Calculated properties

## BaMg2Ge2 (space group P4/nmm)
r2SCAN results
5d-projected local density of states at the Fermi level per eV per barium atom: 0.15
4s-projected local density of states at the Fermi level per eV per germanium atom: 0.027
4p-projected local density of states at the Fermi level per eV per germanium atom: 0.49

## GaAl2N3 (space group Cm), nitrogen on the gallium site, Wyck. 2a, frac. coords. 0 0 0
r2SCAN with HSE06 band edges results
zero-phonon energy for electron capture at a centre of charge +1: 2.37 eV
lattice reorganization energy λ (e⁻ capture, initial q = +1): 0.76 eV
mean phonon energy E_ph for capture of an electron by the +1 charge state: 69 meV
lower bound on the HR factor for electron capture at charge +1: 11.0
classical barrier for nonradiative electron capture in the +1 charge state: 0.85 eV
peak emission energy E_em for electron capture at charge +1 (if radiative): 1.61 eV

## Au(111) [Fm-3m]/Cs2TeCl6(111) [Fm-3m] interface, coincidence cell 2
r2SCAN+rVV10 results
remark: this method failed a lab check: work of separation
work of separation W_sep: 0.384 J/m2

## LaFeAl4 (space group Pmma)
r2SCAN results
average energy of a set of vacancies: 1.55 eV

## PbHg3In2Te8 (space group P-4)
r2SCAN+rVV10 results
V/N: 35.1 Å3/atom

## ordered Sc2SbTe0.5Se0.5 (space group P2/m)
r2SCAN results
density of states at the Fermi level: 0.50 per eV per atom

## trigonal dititanium carbide (space group R-3m), NM calculation
r2SCAN results
G-modulus: 68.9 GPa
elastic modulus: 178 GPa

## AlGa3N4(010) [Cm] [wurtzite (11-20)] on top of Ga2AsP(100) [P-4m2] [zincblende (110)]
r2SCAN+rVV10 with HSE06 band edges results
valence band lineup (AlGa3N4 measured from Ga2AsP): -1.70 eV
conduction band lineup (AlGa3N4 measured from Ga2AsP): 0.27 eV

## Ca2CuFeO3Se(001) surface (space group P4/nmm), terminated by a half-occupied layer of Cu over Se, from the bulk band edges
HSE06 results
surface electron affinity: 3.44 eV

## Ca4SnAs (space group P4/mmm)
PET-OMat-S (machine-learned potential) results
lowest zone-centre optic mode frequency (negative when imaginary): 87.22 cm^-1

## Na2MgHf2S6 (space group C2/m)
r2SCAN results
average partial charge on sodium by Bader partitioning: 0.87 e
average partial charge on magnesium by Bader partitioning: 1.71 e
average partial charge on hafnium by Bader partitioning: 2.28 e
average partial charge on sulfur by Bader partitioning: -1.34 e

## FrPu2Cl7 (space group Cmmm)
HSE06 results
calculated energy gap: 3.49 eV

## Rb2(N3)I (space group P4/mbm), holes
HSE06 + SOC results
thermopower S with 1e+18 carriers/cm³ at 600 K: 759 μV K⁻¹
thermopower S with 1e+19 carriers/cm³ at 600 K: 561 μV K⁻¹
thermopower S with 1e+20 carriers/cm³ at 600 K: 365 μV K⁻¹
thermopower S with 1e+21 carriers/cm³ at 600 K: 177 μV K⁻¹

## Na3Tl2RuO6 (space group C2/m)
r2SCAN results
V/N: 13.0 Å3/atom

## Hf2PtZn (space group Amm2)
r2SCAN results
G-modulus: 57.9 GPa
elastic modulus: 154 GPa
Poisson's ratio ν: 0.33
density: 13.9 g cm⁻³
B: 151 GPa
universal anisotropy index A^U: 2.3

## MgGaAlS4 (space group I-4), holes
r2SCAN + SOC results
thermopower S with 1e+18 carriers/cm³ at 900 K: 872 μV K⁻¹
thermopower S with 1e+19 carriers/cm³ at 900 K: 674 μV K⁻¹
thermopower S with 1e+20 carriers/cm³ at 900 K: 475 μV K⁻¹
thermopower S with 1e+21 carriers/cm³ at 900 K: 276 μV K⁻¹

## TlHfSe2F (space group P21/m)
r2SCAN+rVV10 results
average Bader volume per Tl atom: 29.6 Å³
average Bader volume per Hf atom: 12.6 Å³
average Bader volume per Se atom: 31.9 Å³
average Bader volume per F atom: 15.9 Å³

## Rb2Bi2PaS6 (space group C2/m)
r2SCAN+rVV10 results
calculated minimum direct band gap: 0.82 eV
calculated E_g (with SOC): 0.11 eV

## Nd2Tc2O7 (space group Fd-3m)
r2SCAN results
remark: 4f levels left out
formation energy relative to the convex hull: 0.0 meV/atom
density: 6.94 g cm⁻³
net magnetic moment excluding 4f moments: 0.00 μB per formula unit

## Ti3RuCu2 (space group P4/mmm)
r2SCAN results
ρλ product along the least favorable axis: 31.8 ×10⁻¹⁶ Ω m²
transport spin polarization P_t: -29 %

## Fe3Rh4Zn (space group R-3m)
r2SCAN results
average Bader volume per Fe atom: 10.2 Å³
average Bader volume per Rh atom: 16.4 Å³
average Bader volume per Zn atom: 10.7 Å³

## TiCr2Ni9 (space group P4/mmm)
r2SCAN results
Cr–Ni nearest-neighbor distance: 2.48 Å
d_NN(Ni–Ni): 2.50 Å
Ti–Ni nearest-neighbor distance: 2.51 Å

## La2CoCuAg (space group P21/m)
r2SCAN results
fractional change in magnetic moment per fractional change in volume: 0.84
B: 51.6 GPa

## VSi2 (vanadium disilicide) (space group Fddd), (311)-oriented surface
r2SCAN results
surface formation energy: 1.96 J/m2